We ran HSE06 with spin-orbit coupling on Cs3Tl(TeO3)2 (Cm) and found that its Rashba parameter at the valence band maximum (HSE06) is 0.16 eV Å, its overall proportion of CBM spin polarization along one axis from HSE06 is 96 %, its direct–fundamental bandgap difference ΔE$_g$ in HSE06 with SOC is 0.00 eV, its overall uniaxial spin fraction at the valence band maximum in HSE06 is 57 % and its HSE06 VBM valley splitting is 0.000 meV.